First-principles data

LiScGeO₄ in Pnma by r²SCAN -> vibrational frequency with the highest IR intensity 352 cm⁻¹, IR intensity of the most intense mode 839 km/mol, sum of infrared (IR) band intensities 5354 km/mol, largest ωLO among the polar modes 868 cm⁻¹
antipolar orthorhombic zirconium dioxide by r²SCAN -> vibrational frequency with the highest IR intensity 362 cm⁻¹, IR intensity of the most intense mode 573 km/mol, sum of infrared (IR) band intensities 3799 km/mol, largest ωLO among the polar modes 787 cm⁻¹; vs experimental value: ZrO2 (fluorite, Fm-3m): zone-centre LO phonon = 680 cm⁻¹
Ba3Ca2Si2N6 in C2/c by r²SCAN -> vibrational frequency with the highest IR intensity 783 cm⁻¹, IR intensity of the most intense mode 2500 km/mol, sum of infrared (IR) band intensities 13914 km/mol, largest ωLO among the polar modes 868 cm⁻¹
Ba₃BP₃O₁₂ in Ibca by r²SCAN -> vibrational frequency with the highest IR intensity 1109 cm⁻¹, IR intensity of the most intense mode 1940 km/mol, sum of infrared (IR) band intensities 12894 km/mol, largest ωLO among the polar modes 1191 cm⁻¹
bismuthyl nitrate in Aem2 by r2SCAN+rVV10 and r2SCAN -> vibrational frequency with the highest IR intensity 1576 cm⁻¹, IR intensity of the most intense mode 1174 km/mol, sum of infrared (IR) band intensities 4811 km/mol, largest ωLO among the polar modes 1641 cm⁻¹
melilite-type Ca₂ZnSi₂O₇ by r²SCAN -> vibrational frequency with the highest IR intensity 915 cm⁻¹, IR intensity of the most intense mode 1418 km/mol, sum of infrared (IR) band intensities 7120 km/mol, largest ωLO among the polar modes 1091 cm⁻¹
alpha-calcium fluoride by r²SCAN -> vibrational frequency with the highest IR intensity 262 cm⁻¹, IR intensity of the most intense mode 825 km/mol, sum of infrared (IR) band intensities 825 km/mol, largest ωLO among the polar modes 476 cm⁻¹; vs experimental value: zone-centre LO phonon = 473 cm⁻¹ (fluorite)
Ba4AgCuO6 in Cmcm by r²SCAN -> vibrational frequency with the highest IR intensity 469 cm⁻¹, IR intensity of the most intense mode 1488 km/mol, sum of infrared (IR) band intensities 6234 km/mol, largest ωLO among the polar modes 610 cm⁻¹
ZnMnGeO4 in Pnma by r2SCAN+U and PBEsol+U -> vibrational frequency with the highest IR intensity 328 cm⁻¹, IR intensity of the most intense mode 596 km/mol, sum of infrared (IR) band intensities 3779 km/mol, largest ωLO among the polar modes 814 cm⁻¹
La₆RhO₁₂ in R3̄ by r2SCAN and HSE06 -> vibrational frequency with the highest IR intensity 317 cm⁻¹, IR intensity of the most intense mode 6601 km/mol, sum of infrared (IR) band intensities 23461 km/mol, largest ωLO among the polar modes 614 cm⁻¹
Bi₃MnO₇ in Pm by r2SCAN+U and HSE06 -> vibrational frequency with the highest IR intensity 345 cm⁻¹, IR intensity of the most intense mode 1357 km/mol, sum of infrared (IR) band intensities 13108 km/mol, largest ωLO among the polar modes 671 cm⁻¹
Ba₂LaAlS₅ in Cmc2₁ by r2SCAN+rVV10 and r2SCAN -> vibrational frequency with the highest IR intensity 205 cm⁻¹, IR intensity of the most intense mode 633 km/mol, sum of infrared (IR) band intensities 3801 km/mol, largest ωLO among the polar modes 504 cm⁻¹
Ag(O2)F in C2221 by r2SCAN and HSE06 -> vibrational frequency with the highest IR intensity 1303 cm⁻¹, IR intensity of the most intense mode 220 km/mol, sum of infrared (IR) band intensities 642 km/mol, largest ωLO among the polar modes 1329 cm⁻¹
Ga₅P₃Se₃ in Pmm2 by r²SCAN -> vibrational frequency with the highest IR intensity 357 cm⁻¹, IR intensity of the most intense mode 638 km/mol, sum of infrared (IR) band intensities 2870 km/mol, largest ωLO among the polar modes 393 cm⁻¹
Na5Tm4Si4O16F in I-4 by r²SCAN -> vibrational frequency with the highest IR intensity 938 cm⁻¹, IR intensity of the most intense mode 2477 km/mol, sum of infrared (IR) band intensities 17218 km/mol, largest ωLO among the polar modes 1042 cm⁻¹
Na₃ErV₂O₈ in P2₁/c by r²SCAN -> vibrational frequency with the highest IR intensity 758 cm⁻¹, IR intensity of the most intense mode 2043 km/mol, sum of infrared (IR) band intensities 9588 km/mol, largest ωLO among the polar modes 969 cm⁻¹
Sr₃La(CN₂)₂F₅ in Cm by r²SCAN -> vibrational frequency with the highest IR intensity 2054 cm⁻¹, IR intensity of the most intense mode 4421 km/mol, sum of infrared (IR) band intensities 9859 km/mol, largest ωLO among the polar modes 2127 cm⁻¹
19H-silicon carbide by r²SCAN -> vibrational frequency with the highest IR intensity 800 cm⁻¹, IR intensity of the most intense mode 1649 km/mol, sum of infrared (IR) band intensities 2590 km/mol, largest ωLO among the polar modes 978 cm⁻¹; vs experimental value: SiC (cubic, F-43m): zone-centre LO phonon = 972.2 cm⁻¹ (298 K, Raman scattering)
YSb₃O₉ in Cmcm by r²SCAN -> vibrational frequency with the highest IR intensity 615 cm⁻¹, IR intensity of the most intense mode 1483 km/mol, sum of infrared (IR) band intensities 10096 km/mol, largest ωLO among the polar modes 922 cm⁻¹
Sr₂CrZrO₆ in I4/m by r2SCAN+U and HSE06 -> vibrational frequency with the highest IR intensity 179 cm⁻¹, IR intensity of the most intense mode 4844 km/mol, sum of infrared (IR) band intensities 16427 km/mol, largest ωLO among the polar modes 788 cm⁻¹
Zn3BeTe4 in I-42m by r2SCAN+rVV10 and r2SCAN -> vibrational frequency with the highest IR intensity 421 cm⁻¹, IR intensity of the most intense mode 598 km/mol, sum of infrared (IR) band intensities 1601 km/mol, largest ωLO among the polar modes 448 cm⁻¹
InGeS₃ in P3̄1m by r2SCAN+rVV10 and r2SCAN -> vibrational frequency with the highest IR intensity 193 cm⁻¹, IR intensity of the most intense mode 571 km/mol, sum of infrared (IR) band intensities 1554 km/mol, largest ωLO among the polar modes 415 cm⁻¹
Ni₂NbBO₆ in Pnma by r2SCAN+U and HSE06 -> vibrational frequency with the highest IR intensity 1013 cm⁻¹, IR intensity of the most intense mode 1320 km/mol, sum of infrared (IR) band intensities 9265 km/mol, largest ωLO among the polar modes 1115 cm⁻¹
Ag₂ZrF₆ in P4₂/mnm by r²SCAN -> vibrational frequency with the highest IR intensity 457 cm⁻¹, IR intensity of the most intense mode 1460 km/mol, sum of infrared (IR) band intensities 2705 km/mol, largest ωLO among the polar modes 563 cm⁻¹